Calculated properties

formula; space group; method; result
SrSnO3; Imma; r2SCAN; "unit-cell volume 266.7 Å³; number of formula units Z 4"
Zn5Te4Se; I-4; r2SCAN+rVV10; "cell volume V 537.8 Å³; number of formula units Z 2"
NaAlTiO4; Pmc21; r2SCANh; unit-cell volume (28 atoms) 269.1 Å³
V2IrC; R3m; SevenNet-0 (machine-learned potential); "unit cell volume (hexagonal axes) 142.8 Å³; number of formula units Z 3; volume per atom 11.90 Å³"
MgZn3S3Te; Pmn21; PBEsol; "unit-cell volume 352.5 Å³; number of formula units Z 2; volume per atom 22.03 Å³"
RbScZnBr6; P312; TM; "unit cell volume (9 atoms) 303.6 Å³; volume per atom 33.73 Å³"
MgCd3O4; Amm2; MACE-MPA-0 (machine-learned potential); "volume of the conventional unit cell 263.7 Å³; number of formula units Z 2"
BiSbTe3; P3m1; MACE-MPA-0+D3(BJ) (machine-learned potential); "cell volume V 490.5 Å³; number of formula units Z 3"
SrCu5Sb3; Cmcm; r2SCAN; conventional cell volume (Z = 4) 710.6 Å³
MnPd2Ge; Cmcm; MACE-MPA-0 (machine-learned potential); "unit cell volume (Z = 4) 245.0 Å³; volume per atom 15.31 Å³"
Th7Rh3; P63mc; vdW-DF-cx; cell volume (Z = 2) 528.2 Å³
Ag2Au9Zn; P4/mmm; r2SCAN; "cell volume V 205.9 Å³; number of atoms in the cell 12"
Tl6SnI10; P-31c; r2SCAN+rVV10; "volume of the unit cell 1273 Å³; number of formula units Z 2"
MgO; P63/mmc; r2SCAN; "unit cell volume (24 atoms) 224.2 Å³; volume per atom 9.340 Å³"
LiLuNiGe; F-43m; HSE06; "volume of the conventional unit cell 237.6 Å³; number of formula units Z 4"
Au2ZnGeSe4; I-42m; PBEsol; "unit cell volume 387.0 Å³; number of atoms in the cell 16"
211 MAX phase Zr2AlC; -; r2SCANh; "cell volume V 138.6 Å³; number of atoms in the cell 8"
C14 Be2V; P63/mmc; PET-MAD-S 1.6 (machine-learned potential); "cell volume 115.9 Å³; number of formula units Z 4"
PtAg5; P2/m; PBEsol; volume of the unit cell (Z = 1) 97.62 Å³
Ba2AgIn3Ga4; P-4m2; r2SCAN; unit cell volume (10 atoms) 254.9 Å³
MoRe3C2; P-6m2; r2SCAN; unit cell volume (Z = 1) 70.08 Å³
Al2Ni; I41/amd; SG4; volume of the unit cell (12 atoms) 166.6 Å³
MoO3; Cc; r2SCAN; unit-cell volume (Z = 4) 217.1 Å³
La6Sc4GaAl4BO24; I-4c2; HSE06; "volume of the conventional unit cell 2018 Å³; number of atoms in the cell 160"